Simulation summary

| compound | space group | theory | result | measured |
|---|---|---|---|---|
| GeMg2NiO5 | Cm | r2SCAN meta-GGA | crystal density 4.86 g/cm³; energy above the convex hull of competing phases 151 meV atom⁻¹; cohesive energy (E_coh) 5.01 eV/atom | - |
| Ni2SbTe2 | R3m | r2SCAN+rVV10 | crystal density 7.59 g/cm³; energy above the convex hull of competing phases 232 meV atom⁻¹; cohesive energy (E_coh) 3.58 eV/atom; density of states at the Fermi level 0.71 per eV per atom | - |
| BeCr2O4 | Fd-3m | DFT (PBE) | crystal density 4.73 g/cm³; cohesive energy (E_coh) 5.65 eV/atom | BeCr2O4 (Pnma): density = 4420 kg/m³ |
| BrCo2Na5S4 | I4mm | r2SCAN meta-GGA | crystal density 2.86 g/cm³; energy above the convex hull of competing phases -5 meV atom⁻¹; cohesive energy (E_coh) 3.46 eV/atom | - |
| Gd2Co3Ga | R-3m | r2SCAN meta-GGA | crystal density 9.63 g/cm³; cohesive energy (E_coh) 4.29 eV/atom | - |
| BPH2 | P3m1 | r2SCAN+rVV10 | crystal density 1.69 g/cm³; energy above the convex hull of competing phases -14 meV atom⁻¹; cohesive energy (E_coh) 3.89 eV/atom | - |
| PtSnZn | F-43m | DFT (PBEsol) | crystal density 10.88 g/cm³; density of states at the Fermi level 0.38 per eV per atom | - |
| rock-salt yttrium(III) nitride | - | r2SCAN meta-GGA | crystal density 5.82 g/cm³; energy above the convex hull of competing phases -1954 meV atom⁻¹ | density = 5.887 g/cm³ (X-ray) |